First-principles data

Crystal, Symmetry, Theory, Result
CsSc(SeO3)2, Pnma, r²SCAN+rVV10, volume of the unit cell (Z = 4) 669.6 Å³; volume per atom 16.74 Å³
Mg2AsBr, R-3m, SevenNet-0 (machine-learned potential), "volume of the unit cell (hexagonal axes, 12 atoms) 277.7 Å³"
ZrSi6C3Ge4, Cm, PBEsol, volume of the unit cell (Z = 2) 422.8 Å³; volume per atom 15.10 Å³
Nb2CrN3, Immm, SevenNet-l3i5 (machine-learned potential), volume of the unit cell (12 atoms) 123.0 Å³; volume per atom 10.25 Å³
Hf3GaN2, Immm, PBEsol, volume of the unit cell 167.4 Å³; number of formula units Z 2
diamond cubic Sn, -, r2SCAN, volume of the unit cell 283.1 Å³; number of atoms in the cell 8
Cs2K2ZrSe4, C222, SevenNet-0+D3(BJ) (machine-learned potential), volume of the unit cell (Z = 2) 827.8 Å³; volume per atom 45.99 Å³
CoRh3As4S4, R3, r2SCAN, "volume of the unit cell (hexagonal axes, 36 atoms) 570.3 Å³"
LaY4As5, C2/m, PBEsol, volume of the unit cell 493.4 Å³; number of formula units Z 2
LaAuZn2Sn, I4mm, HSE06, volume of the unit cell (10 atoms) 223.3 Å³
CaTlInPbBr6, R3, HSE06, "volume of the unit cell (hexagonal axes, Z = 3) 1134 Å³"
In3Ga2P3SbAs, Pm, PBE, volume of the unit cell 532.8 Å³; number of formula units Z 2
SrIn3Sn, I4mm, PBEsol, volume of the unit cell 295.1 Å³; number of atoms in the cell 10
GaScAl2N4, Cm, MACE-MPA-0 (machine-learned potential), volume of the unit cell 153.7 Å³; number of formula units Z 2
SrCaO4, C2/m, r2SCAN, volume of the unit cell 164.5 Å³; number of formula units Z 2; volume per atom 13.71 Å³
MgSn2Zn3O6, P4mm, rev-vdW-DF2, volume of the unit cell 191.9 Å³; number of atoms in the cell 12
Cs2RbK3Sb2, P-4m2, r2SCAN, volume of the unit cell (8 atoms) 330.6 Å³; volume per atom 41.33 Å³
Cd5Se4S, I-4, r2SCAN, volume of the unit cell (20 atoms) 562.2 Å³; volume per atom 28.11 Å³
K2BeSi4O10, P21/c, r2SCAN, volume of the unit cell 933.6 Å³; number of formula units Z 4
PtHf2Se4S2, P3m1, r²SCAN+D4, volume of the unit cell (9 atoms) 212.6 Å³
Ag2Sn3PbAs6, P1, HISS, volume of the unit cell 332.9 Å³; number of formula units Z 1
K2S, P42/mnm, LDA, volume of the unit cell (6 atoms) 222.8 Å³
Mn2GeSi4O12, C2, r²SCAN+U+rVV10, volume of the unit cell (Z = 2) 416.5 Å³; volume per atom 10.96 Å³
CePbCuO4, I4mm, PBEsol, volume of the unit cell (14 atoms) 197.7 Å³
Ti3InN, Pm-3m, SCAN, volume of the unit cell (Z = 1) 72.76 Å³
Ge3Sn3N8, P-6, PET-OMat-S (machine-learned potential), volume of the unit cell 205.2 Å³; number of formula units Z 1
Hf2WSe2Te4, P3m1, rVV10, volume of the unit cell (Z = 1) 248.8 Å³
In3BN4, P3m1, PBEsol, volume of the unit cell 104.7 Å³; number of formula units Z 1
Ba2Co2O5, Cc, r²SCAN+U, volume of the unit cell (36 atoms) 567.0 Å³
B2 ZrCo, Pm-3m, HSEsol, volume of the unit cell 32.96 Å³; number of formula units Z 1
Ni3V5Te8, Pm, r²SCAN+rVV10, volume of the unit cell (Z = 1) 360.2 Å³; volume per atom 22.51 Å³
FeTaO4, P2/c, PET-OMat-S (machine-learned potential), volume of the unit cell 134.9 Å³; number of atoms in the cell 12; volume per atom 11.24 Å³